Formula & Space group & Method & Remark & Result \\
\hline
Mg2Hg2S3Se & R3m & r²SCAN & - & cell volume (hexagonal axes, 24 atoms) 605.1 Å³; volume per atom 25.21 Å³ \\
zinc-blende InSb & F-43m & GGA-PBEsol & - & cell volume (8 atoms) 274.4 Å³ \\
ordered Cs1.5Rb0.5KBi & P3m1, No. 156 & r2SCAN+rVV10 & - & cell volume (8 atoms) 406.2 Å³ \\
Hg3K3Rb3Te2Se & Imm2, No. 44 & PET-OMAD-S+D3(BJ) (machine-learned potential) & - & cell volume 764.8 Å³; number of formula units Z 2 \\
B2AlN3 & R3 & r²SCAN & - & cell volume (hexagonal axes) 265.9 Å³; number of atoms in the cell 36; volume per atom 7.387 Å³ \\
CoMnO5P & C2/c, No. 15 & r²SCAN & - & cell volume (Z = 4) 351.4 Å³; volume per atom 10.98 Å³ \\
Ba2UP2O10 & C2/m & r²SCAN & - & cell volume 470.3 Å³; number of atoms in the cell 30 \\
ZnSn2SSe2 & P3m1, No. 156 & r²SCAN & - & cell volume (Z = 2) 380.3 Å³ \\
Tl2VF4 & I4/mmm, No. 139 & PET-OMat-S (machine-learned potential) & doubtful: a reported test of magnetic order or of stability may not show what is said of it & cell volume 255.3 Å³; number of atoms in the cell 14 \\
Ga3AlIn2N6 & P31m & PBE+D3(BJ) & - & cell volume (12 atoms) 151.4 Å³ \\
CdAgAsTe3 & Cc, No. 9 & r2SCAN+rVV10 & - & cell volume (24 atoms) 705.8 Å³; volume per atom 29.41 Å³ \\
CaO4 & P2/m & SevenNet-0 (machine-learned potential) & doubtful: it relaxed to a cell whose proportions differ from the given one's by over 8% & cell volume (Z = 1) 75.62 Å³; volume per atom 15.12 Å³ \\
VCuMgO4 & Cmcm, No. 63 & PBE+U & - & cell volume (28 atoms) 320.3 Å³; volume per atom 11.44 Å³ \\
GaPO4 & I-4 & r²SCAN & - & cell volume (Z = 2) 178.2 Å³; volume per atom 14.85 Å³ \\
KClF & I4/mmm & MS0 & - & cell volume 266.5 Å³; number of atoms in the cell 12; volume per atom 22.21 Å³ \\
ZnY2O4 & C2/m, No. 12 & r²SCAN & - & cell volume (28 atoms) 394.0 Å³ \\
MoTi & Pm-3m, No. 221 & r²SCAN & - & cell volume 31.48 Å³; number of atoms in the cell 2 \\
C5Si7 & P3m1 & PET-MAD-S 1.6 (machine-learned potential) & - & cell volume 139.6 Å³; number of atoms in the cell 12 \\
LiGeBO3 & P-1 & HSE & - & cell volume (12 atoms) 152.6 Å³ \\
Sn2RuCa & Cmcm, No. 63 & r²SCAN & - & cell volume (16 atoms) 357.4 Å³; volume per atom 22.34 Å³ \\
NpTl6Cl12 & P-1, No. 2 & r2SCAN+U & - & cell volume 1283 Å³; number of atoms in the cell 38 \\
PtPdBaO6 & P312, No. 149 & r²SCAN & - & cell volume (Z = 1) 136.5 Å³; volume per atom 15.17 Å³ \\
GaZrSc2 & P4/mmm, No. 123 & r²SCAN & - & cell volume (4 atoms) 83.84 Å³ \\
Na4SbVAs4 & I222, No. 23 & GGA-PBE & - & cell volume 553.7 Å³; number of formula units Z 2 \\
Ba2PrSbO6 & R-3 & r²SCAN & - & cell volume (hexagonal axes) 480.6 Å³; number of formula units Z 3 \\
Cu5KS3 & Cmcm, No. 63 & r²SCAN & - & cell volume (36 atoms) 648.4 Å³ \\
AuK5P2 & P63/mmc, No. 194 & r²SCAN & - & cell volume 516.6 Å³; number of atoms in the cell 16; volume per atom 32.29 Å³ \\
cubic perovskite TiBaO3 & - & GGA-PBEsol & - & cell volume (Z = 1) 62.98 Å³; volume per atom 12.60 Å³ \\
GaPd2Zr2Sb & I-42d, No. 122 & r²SCAN & - & cell volume (24 atoms) 491.0 Å³; volume per atom 20.46 Å³ \\
AlSeCl & C2/m & r2SCAN+rVV10 & - & cell volume (Z = 4) 311.9 Å³ \\
InRh4Sr2As3 & P-4m2, No. 115 & r²SCAN & - & cell volume 192.9 Å³; number of atoms in the cell 10 \\
wurtzite CdSe & P63mc, No. 186 & PET-OMAD-S (machine-learned potential) & - & cell volume (Z = 2) 112.6 Å³ \\